Calculated properties

1. Pr3Nb2N6 (space group I4/mmm): r2SCAN density ρ 7.01 g/cm^3, formation energy ΔEcp relative to the most competing phases -143 meV per atom, total density of states (TDOS) at EF 0.14 per eV per atom
2. K2Cu2Zr3Se8 (space group C2/m): PBE density ρ 4.70 g/cm^3, cohesive energy 4.42 eV atom⁻¹
3. YTiS3 (space group Pnma): r2SCAN+rVV10 density ρ 3.95 g/cm^3, formation energy ΔEcp relative to the most competing phases 37 meV per atom, cohesive energy 5.71 eV atom⁻¹, total density of states (TDOS) at EF 0.15 per eV per atom
4. Mg6PdPt (space group P-6m2): r2SCAN density ρ 4.85 g/cm^3, cohesive energy 3.00 eV atom⁻¹, total density of states (TDOS) at EF 0.467 per eV per atom
5. NaAs4O6Br (space group C2/m): r2SCAN+rVV10 density ρ 4.08 g/cm^3, formation energy ΔEcp relative to the most competing phases 20 meV per atom, cohesive energy 4.04 eV atom⁻¹
6. Nb2Co (space group I4/mcm): r2SCAN density ρ 8.80 g/cm^3, formation energy ΔEcp relative to the most competing phases -9 meV per atom, cohesive energy 5.96 eV atom⁻¹, total density of states (TDOS) at EF 0.83 per eV per atom
7. V4FeGe3 (space group I4/mcm): r2SCAN density ρ 7.16 g/cm^3, formation energy ΔEcp relative to the most competing phases -1 meV per atom, cohesive energy 4.72 eV atom⁻¹, total density of states (TDOS) at EF 0.38 per eV per atom
8. ordered Rb0.5K0.5F3 (space group I422): r2SCAN+rVV10 density ρ 3.04 g/cm^3, formation energy ΔEcp relative to the most competing phases 21 meV per atom, cohesive energy 2.47 eV atom⁻¹
9. AcSn2Br7 (space group P21): r2SCAN+rVV10 density ρ 5.36 g/cm^3, formation energy ΔEcp relative to the most competing phases 28 meV per atom, cohesive energy 3.54 eV atom⁻¹
10. CoRuP (space group P-62m): r2SCAN density ρ 9.09 g/cm^3, formation energy ΔEcp relative to the most competing phases 38 meV per atom, cohesive energy 5.26 eV atom⁻¹, total density of states (TDOS) at EF 0.58 per eV per atom
11. MnF2 (space group Pbcn): r2SCAN+U density ρ 3.99 g/cm^3; vs experimental value: density 3.99 g/cm³ (orthorhombic high-pressure phase (II), X-ray density, X-ray diffraction)
12. Sr3P4O13 (space group P1): r2SCAN density ρ 3.49 g/cm^3, formation energy ΔEcp relative to the most competing phases 44 meV per atom, cohesive energy 5.64 eV atom⁻¹